Task: estimate the DFT (r2SCAN) result for a chemically disordered alloy of Gd0.875Y0.125AlO3 (space group Pnma).
Answer: volume 10 Å³/atom

Q: What does r²SCAN with HSE06 band edges give for B_Se in chalcopyrite CuBSe2 (space group I-42d) (remark: further charges may be stable)?
A: The unpaired electrons (charge +1) is 0.00, the unpaired electrons (charge -1) is 0.00, the unpaired electrons (charge -2) is 1 and the unpaired electrons (charge -3) is 0.00.